DFT results

crystal; symmetry; method; result
TaBS; No. 164; HSE06+D3; conventional cell volume (Z = 2) 79.14 Å³
Tl₄Ge₃Te₈; No. 5; r²SCAN+rVV10; "conventional cell volume (Z = 2) 977.7 Å³; volume per atom 32.59 Å³"
W₅Mo₄; No. 139; DFT (r2SCAN); "conventional cell volume 284.2 Å³; number of formula units Z 2"
AgScSe₂; No. 160; DFT (r2SCAN); "conventional cell volume (hexagonal axes) 285.5 Å³; number of atoms in the cell 12; volume per atom 23.79 Å³"
InTa₂N₂; No. 139; DFT (r2SCAN); conventional cell volume (10 atoms) 136.4 Å³
Zr₄PbBi; No. 107; DFT (r2SCAN); "conventional cell volume 284.5 Å³; number of atoms in the cell 12"
CsNbV2O8; P21/m; DFT (r2SCAN); conventional cell volume (48 atoms) 822.2 Å³
Au3Bi; Pmmn; DFT (PBE); "conventional cell volume (Z = 2) 171.5 Å³; volume per atom 21.44 Å³"
geversite (PtSb₂); -; DFT (PBE); "conventional cell volume 287.1 Å³; number of formula units Z 4"
Li₂TaBiO₆; No. 146; MS1; conventional cell volume (hexagonal axes, 30 atoms) 333.1 Å³
YThW2N6; I-42m; DFT (r2SCAN); "conventional cell volume 242.6 Å³; number of formula units Z 2"
PtAgBi₂; No. 164; r²SCAN+rVV10; conventional cell volume (Z = 1) 96.44 Å³
Cs₂Hg₆S₇; No. 102; hybrid DFT (HSE06); "conventional cell volume 849.0 Å³; number of formula units Z 2; volume per atom 28.30 Å³"
CuBeP; No. 216; LAK; conventional cell volume (Z = 4) 154.9 Å³
TiMoCAs; No. 187; r²SCAN-L; conventional cell volume (Z = 2) 106.3 Å³
Ti2ZnIn; P4/mmm; PET-MAD-S 1.6 (machine-learned potential); "conventional cell volume 68.16 Å³; number of formula units Z 1"
K3NaVCl6; R-3c; r²SCAN+U+rVV10; "conventional cell volume (hexagonal axes) 1675 Å³; number of atoms in the cell 66"
Sn₃C₂; No. 44; rev-vdW-DF2; "conventional cell volume 380.8 Å³; number of atoms in the cell 20"
SrAu2InSn; Imm2; r²SCAN+rVV10; "conventional cell volume (Z = 2) 244.9 Å³; volume per atom 24.49 Å³"
VIr; No. 221; DFT (PBEsol); conventional cell volume (Z = 1) 27.48 Å³
Mg₂BiSbO₆; No. 148; r²SCAN+D3(BJ); "conventional cell volume (hexagonal axes) 390.8 Å³; number of formula units Z 3; volume per atom 13.03 Å³"
Ti₂ZnAl₅; No. 139; DFT (r2SCAN); conventional cell volume (Z = 2) 244.2 Å³
Hf₃TiS₂Se₆; No. 156; r²SCAN+D3(BJ); "conventional cell volume 283.1 Å³; number of formula units Z 1"
YRu₂Zn₃; No. 191; HSE12s+SOC; "conventional cell volume (6 atoms) 99.43 Å³; volume per atom 16.57 Å³"
CaAgAsO4; Cmcm; hybrid DFT (HSE06); "conventional cell volume 392.8 Å³; number of formula units Z 4"
spinel Y₂CdSe₄; No. 227; DFT (r2SCAN); "conventional cell volume 1616 Å³; number of atoms in the cell 56; volume per atom 28.85 Å³"
In₂GaAlSe₆; No. 8; DFT (PBEsol); "conventional cell volume 480.7 Å³; number of formula units Z 2; volume per atom 24.03 Å³"
CsSrBr₃; No. 1; PET-OMat-S (machine-learned potential); "conventional cell volume (5 atoms) 220.3 Å³; volume per atom 44.07 Å³"
Ag2ZnSnS4; I-4; DFT (r2SCAN); "conventional cell volume (16 atoms) 367.7 Å³; volume per atom 22.98 Å³"
Nb₄P₄Se₃S; No. 5; DFT (PBEsol); "conventional cell volume 400.8 Å³; number of formula units Z 2"
Pt₂TeSe; No. 123; MACE-MPA-0 (machine-learned potential); "conventional cell volume 82.55 Å³; number of formula units Z 1; volume per atom 20.64 Å³"
K3TlBi2Se6; C2/m; r²SCAN+rVV10; conventional cell volume (Z = 2) 708.2 Å³